Simulation summary

Ce2Pd4PtGa3 (P-4m2) by PET-OMat-S (machine-learned potential) => unit cell volume 192.0 Å³, number of formula units Z 1
cubic Y5Th3Ru8 intermetallic (Pm-3m) by r2SCAN+rVV10 => volume of the unit cell (Z = 1) 324.3 Å³, volume per atom 20.27 Å³
triclinic In5Ga3O12 (indium gallium oxide) (P1) by SevenNet-0 (machine-learned potential) => cell volume 231.7 Å³, number of formula units Z 1
hexagonal Sc3CoAl3Ge2 (scandium cobalt aluminum germanide) (P-62m) by r2SCAN+rVV10 => volume of the unit cell 150.0 Å³, number of formula units Z 1, volume per atom 16.66 Å³
tetragonal B2AsN (P-4m2) by GGA-PBE => volume of the conventional unit cell 38.69 Å³, number of atoms in the cell 4
monoclinic TlYGeTe3 (P21/m) by r2SCAN+rVV10 => conventional cell volume (Z = 2) 405.2 Å³
hexagonal MgZnNF (P-6m2) by PET-MAD-S 1.6+D3(BJ) (machine-learned potential) => volume of the unit cell (4 atoms) 46.88 Å³
NiCuAl (Imm2) by GGA-PBE => unit cell volume 73.16 Å³, number of atoms in the cell 6, volume per atom 12.19 Å³
KNa3Nb2SbAsO12 (C2/m) by r²SCAN => unit cell volume 534.0 Å³, number of atoms in the cell 40
orthorhombic Ga4Al6Sn intermetallic (Immm) by LDA => volume of the unit cell 382.4 Å³, number of formula units Z 2
LiVMoCl6 (P312) by r2SCAN+U => volume of the unit cell 212.4 Å³, number of formula units Z 1, volume per atom 23.60 Å³
tetragonal TaWRu4Pt2 intermetallic (I4/mmm) by r2SCAN+rVV10 => volume of the unit cell 230.8 Å³, number of formula units Z 2
monoclinic CdTeO4 (P2/c) by r2SCAN+rVV10 => cell volume (12 atoms) 151.3 Å³
PtCu2Zn6 (P-3m1) by r²SCAN => unit cell volume (9 atoms) 120.6 Å³, volume per atom 13.40 Å³
rhombohedral Mg3WO6 (magnesium tungsten oxide) (R-3) by r²SCAN => unit cell volume (hexagonal axes) 651.0 Å³, number of formula units Z 6, volume per atom 10.85 Å³
orthorhombic SnSi2Ge3 (Imm2) by SevenNet-0 (machine-learned potential) => volume of the unit cell (12 atoms) 288.9 Å³
tetragonal Ta3Pd2 intermetallic (I4/mmm) by PET-MAD-S 1.6 (machine-learned potential) => unit cell volume 167.3 Å³, number of atoms in the cell 10
trigonal Bi3ScO6 (bismuth scandium oxide) (P3m1) by SevenNet-0 (machine-learned potential) => unit-cell volume (10 atoms) 145.9 Å³, volume per atom 14.59 Å³
orthorhombic Cs4Ca2Cl4I3Br (Amm2) by GGA-PBEsol => volume of the conventional unit cell 1085 Å³, number of formula units Z 2
orthorhombic BaTe2O7 (Imma) by r²SCAN => cell volume 621.2 Å³, number of formula units Z 4
Na3VS4 (P-421c) by r²SCAN => unit cell volume (Z = 2) 350.4 Å³, volume per atom 21.90 Å³
Ba3Ag4Sn2 (C2/m) by r²SCAN => volume of the conventional unit cell (Z = 2) 578.9 Å³
hexagonal HfTi2 intermetallic (P6/mmm) by rev-vdW-DF2 => unit-cell volume 55.97 Å³, number of atoms in the cell 3
rhombohedral TlSbF6 (R-3) by r²SCAN => unit-cell volume (hexagonal axes, 24 atoms) 387.1 Å³
tetragonal KCN (I4mm) by r2SCAN+rVV10 => unit cell volume (6 atoms) 129.4 Å³, volume per atom 21.57 Å³
orthorhombic In2AsN (Pna21) by r2SCAN+rVV10 => cell volume 333.0 Å³, number of formula units Z 4, volume per atom 20.81 Å³
tetragonal Sr2IrZn3Ge4 (strontium iridium zinc germanide) (P-4m2) by r²SCAN => conventional cell volume (10 atoms) 197.9 Å³
marcasite-type RuSb2 (Pnnm) by LDA => volume of the unit cell 126.4 Å³, number of formula units Z 2, volume per atom 21.07 Å³
trigonal CdZn2O3 (cadmium zinc oxide) (P3m1) by SevenNet-l3i5 (machine-learned potential) => cell volume 83.03 Å³, number of atoms in the cell 6
rhombohedral Nb2IrCo3 intermetallic (R-3m) by SevenNet-l3i5 (machine-learned potential) => volume of the unit cell (hexagonal axes) 246.4 Å³, number of atoms in the cell 18
trigonal SrCdO2 (strontium cadmium oxide) (P3121) by GGA-PBEsol => cell volume 211.1 Å³, number of formula units Z 3
trigonal LuW2SiS7 (P312) by HSE06+D3 => unit cell volume (Z = 2) 435.2 Å³